Computed values

We ran DFT-r2SCAN on Co1 Nb4 Si1 (space group P4/mcc) and found that its ħω_ph at 50% of cumulative ρ(77 K) is 16 meV.
When Ir1 La1 P1 (space group I41md) is calculated with PBEsol with spin–orbit coupling, the ħω_ph at 50% of cumulative ρ(77 K) is 11 meV.
We ran DFT-r2SCAN on C3 N1 S4 Y8 (space group R-3m) and found that its ħω_ph at 50% of cumulative ρ(77 K) is 18 meV.
We ran DFT-r2SCAN on CoNiSi4 (space group R-3m) and found that its ħω_ph at 50% of cumulative ρ(77 K) is 18 meV.
When Lu3NiGa5 (space group P-62m) is calculated with DFT-r2SCAN, the ħω_ph at 50% of cumulative ρ(77 K) is 14 meV.
We ran DFT-r2SCAN on Ag2 Sr1 (space group Imma) and found that its ħω_ph at 50% of cumulative ρ(77 K) is 8.2 meV.
We ran DFT-r2SCAN on LiRh2Si2 (space group P4/mbm) and found that its ħω_ph at 50% of cumulative ρ(77 K) is 7.6 meV.